First-principles data

Task: estimate the HSE06 result for tetragonal CuCd2GaTe4 in I-42m, tetragonal.
Answer: conventional cell volume (16 atoms) 502.2 Å³ and volume per atom 31.39 Å³

Task: estimate the PET-OMAD-S (machine-learned potential) result for trigonal CdMg3Zn4Se8 in P3m1, trigonal.
Answer: cell volume V 391.0 Å³, number of formula units Z 1 and volume per atom 24.44 Å³

Task: estimate the r²SCAN result for MgHg4Zn2S7 in Imm2.
Answer: unit-cell volume 660.3 Å³, number of atoms in the cell 28 and volume per atom 23.58 Å³

Task: estimate the r2SCAN+rVV10 result for orthorhombic Ba(SeH)I in Pnma, orthorhombic.
Answer: volume of the unit cell 468.5 Å³, number of atoms in the cell 16 and volume per atom 29.28 Å³

Task: estimate the HSE06 result for rhombohedral tricalcium aluminate in R-3c, rhombohedral.
Answer: volume of the conventional unit cell (hexagonal axes, Z = 18) 2713 Å³

Task: estimate the r²SCAN result for orthorhombic TiPd3 in Pmmn, orthorhombic.
Answer: volume of the unit cell (Z = 2) 119.1 Å³ and volume per atom 14.89 Å³

Q: What does LDA give for tetragonal YCu2Si2 in I4/mmm, tetragonal?
A: The unit cell volume is 148.2 Å³ and the number of formula units Z is 2.

Task: estimate the r²SCAN result for tetragonal GaAlSe2 in I4/mcm, tetragonal.
Answer: unit-cell volume 380.9 Å³, number of formula units Z 4 and volume per atom 23.81 Å³

Task: estimate the r2SCAN+rVV10 result for CsGdHgSe3 in Cmcm.
Answer: cell volume V (24 atoms) 749.3 Å³ and volume per atom 31.22 Å³

Q: What does PET-OMAD-S+D3(BJ) (machine-learned potential) give for sulvanite-type copper tantalum telluride?
A: The volume of the conventional unit cell is 186.5 Å³ and the number of formula units Z is 1.

Q: What does WC give for cubic LaAlO3 in Pm-3m?
A: The unit cell volume is 54.03 Å³ and the number of formula units Z is 1.

Task: estimate the r²SCAN result for monoclinic Na3Sc2PaS6 in C2/m, monoclinic.
Answer: cell volume V 509.0 Å³ and number of formula units Z 2

Q: What does rev-vdW-DF2 give for trigonal ScGe2BiSe5 in P3m1, trigonal?
A: The volume of the unit cell (Z = 1) is 226.1 Å³.

Task: estimate the PET-OMAD-S (machine-learned potential) result for Ta5W in Cmmm.
Answer: conventional cell volume (12 atoms) 207.5 Å³ and volume per atom 17.29 Å³

Task: estimate the r2SCAN+rVV10 result for tetragonal HfZr3Zn2 in P4mm, tetragonal.
Answer: unit cell volume 119.8 Å³ and number of formula units Z 1

Q: What does r²SCAN give for orthorhombic hafnium diphosphide in Pnma, orthorhombic?
A: The cell volume V is 196.8 Å³ and the number of formula units Z is 4.